Crystal, Space group, Case, Functional, Remark, Result
Cd3BeTe3Se, R3m, -, MS2, -, effective mass of electrons 0.13 mₑ
CdTi4C2As, P-6m2, -, DFT-LDA, -, "near-Fermi-level density of states (DOS, window half-width ≈ 0.2 eV) 0.730 states/eV per atom"
NiMnO3H, Cmc2_1, -, hybrid DFT (HSE06), -, high-frequency dielectric constant 4.39; n 2.09; birefringence magnitude 0.271; below-bandgap Fresnel reflectance 0.125; α_el 7.01 Å³ per formula unit
C11H10CdN2O5, P-1, -, r2SCAN+rVV10, -, stiffness coefficient c45 7.0 GPa; stiffness coefficient c46 2.7 GPa; stiffness coefficient c56 3.1 GPa
Fm-3m ZrN(100) on Fm-3m PbS(100), -, -, r2SCAN+rVV10, this method failed a lab check: work of separation, work of separation (WoS) 0.91 J m-2
Al5Fe6Ta, P2/m, -, DFT (r2SCAN), -, formation energy from the elements -0.19 eV/atom
C6H9N5O4, P-1, -, hybrid DFT (HSE06), -, computed bandgap energy 4.90 eV
CeCaK2Te4, P2/m, -, r2SCAN+rVV10, -, hole eff. mass (b direction) 0.78 mₑ; m_h* (⊥ bc plane) 1.6 mₑ; hole effective mass along the c axis 4.2 mₑ
Pt4SSe4Te3, P1, "Bi incorporated on the Se sublattice (site 4 of 4), sublattice concentration 1/8", rev-vdW-DF2, doubtful: it includes the strain energy of another functional's geometry, energy of substitution 0.37 eV
Hf5Ga, Cmmm, "Li substituting for Ga, 1 in 6", hybrid DFT (HSE06), -, "near-Fermi-level density of states (DOS, window half-width ≈ 0.4 eV) 0.782 states/eV per atom"
In2Lu2Te3Se, R3m, -, DFT (r2SCAN), -, cell volume per atom 31.7 A^3/atom
ScGe2SbSe2S3, Cm, -, HSE12+SOC, -, computed bandgap energy 1.36 eV
CuCa2O2I2, I4/mmm, -, r2SCAN+rVV10, -, distance to the convex hull 0.0 meV per atom; cohesive energy (E_coh) 4.44 eV/atom; ρ 4.83 g/cc; E_form (SOC) -1.977 eV/atom
Zr(C2O4)(OH)2, C2/c, calculated at 300 K, DFT (r2SCAN), -, isochoric heat capacity per unit volume 2.27 MJ/(m³ K)
Sc5CuS8, F-43m, -, DFT (r2SCAN), -, heat capacity per unit mass at constant volume and 298 K 0.577 J/(g K)
C10H6Br2Cl2CuF2N2, P2_1/c, -, hybrid DFT (HSE06), -, magnitude of the largest Cu magnetic moment within atomic spheres 0.66 μB